Calculated properties

formula & symmetry & functional & result \\
\hline
Ti5Co6Pd & Cmmm & r2SCAN & elastic constant (C11) 283 GPa; elastic constant (C12) 88.6 GPa; elastic constant (C13) 130 GPa; elastic constant (C22) 287 GPa; elastic constant (C23) 127 GPa; elastic constant (C33) 248 GPa \\
K$_3$P$_{11}$ & #60 & r²SCAN+rVV10 & elastic constant (C44) 5.7 GPa; elastic constant (C55) 6.4 GPa; elastic constant (C66) 6.1 GPa \\
Ta$_{10}$Nb & #12 & r2SCAN & elastic constant (C44) 70.0 GPa; elastic constant (C55) 65.5 GPa; elastic constant (C66) 68.1 GPa; elastic constant (C15) 4.6 GPa; elastic constant (C25) -0.3 GPa; elastic constant (C35) -4.3 GPa \\
Rh5CuGa6 & Immm & r2SCAN & elastic constant (C11) 291 GPa; elastic constant (C12) 159 GPa; elastic constant (C13) 129 GPa; elastic constant (C22) 269 GPa; elastic constant (C23) 152 GPa; elastic constant (C33) 278 GPa \\
Ba$_2$Au$_3$ZnGa$_4$ & #115 & r2SCAN & elastic constant (C11) 105 GPa; elastic constant (C13) 56.5 GPa; elastic constant (C33) 83.6 GPa; elastic constant (C66) 13.4 GPa \\
RhPt$_6$Ga & #69 & r2SCAN & elastic constant (C44) 76.4 GPa; elastic constant (C55) 38.6 GPa; elastic constant (C66) 86.7 GPa \\
Ag$_2$OF$_3$ & #2 & r²SCAN+rVV10 & elastic constant (C11) 170 GPa; elastic constant (C12) 43.2 GPa; elastic constant (C13) 42.7 GPa; elastic constant (C22) 85.3 GPa; elastic constant (C23) 45.3 GPa; elastic constant (C33) 53.1 GPa \\
Sc$_4$AsS$_4$ & #87 & r2SCAN & elastic constant (C16) -18.2 GPa \\
CaTiVIr$_2$ & #119 & r2SCAN & elastic constant (C11) 195 GPa; elastic constant (C12) 131 GPa; elastic constant (C13) 118 GPa; elastic constant (C33) 221 GPa; elastic constant (C44) 46.5 GPa; elastic constant (C66) 68.9 GPa \\
La$_6$MgSn$_2$S$_{14}$ & #143 & r2SCAN & elastic constant (C11) 102 GPa; elastic constant (C12) 35.5 GPa; elastic constant (C13) 48.0 GPa; elastic constant (C33) 71.5 GPa; elastic constant (C44) 36.2 GPa; elastic constant (C14) -2.8 GPa \\
PdRb2I6 & Fm-3m, cubic & r²SCAN+rVV10 & elastic constant (C11) 21.9 GPa; elastic constant (C12) 14.0 GPa; elastic constant (C44) 10.1 GPa \\
γ0-lithium magnesium orthosilicate & - & r2SCAN & elastic constant (C46) 0.5 GPa \\